According to DFT (r2SCAN), CaNiGe (No. 129) has a conventional cell volume (6 atoms) of 114.2 Å³. According to rev-vdW-DF2, ordered Ti₀.₂₅Zr₀.₇₅SSe (No. 156) has a conventional cell volume (12 atoms) of 274.7 Å³ and a volume per atom of 22.90 Å³. According to DFT (r2SCAN), Bi₂TaAsO₈ (No. 13) has a conventional cell volume (Z = 2) of 360.5 Å³. According to DFT (r2SCAN), La4IrRh3Au2 (Cm) has a conventional cell volume of 464.4 Å³ and a number of formula units Z of 2. According to DFT (r2SCAN), GeBi₂Se₂Te₂ (No. 44) has a conventional cell volume (Z = 2) of 448.9 Å³ and a volume per atom of 32.07 Å³. At the DFT (PBEsol) level, Zr₅W (No. 12) shows a conventional cell volume of 250.8 Å³, a number of atoms in the cell of 12 and a volume per atom of 20.90 Å³. According to PBE0, CuFeO₃ (No. 148) has a conventional cell volume (hexagonal axes, Z = 6) of 290.4 Å³ and a volume per atom of 9.680 Å³. At the r2SCAN+rVV10 level, CaY₂Te₄ (No. 166) shows a conventional cell volume (hexagonal axes, 21 atoms) of 710.4 Å³ and a volume per atom of 33.83 Å³.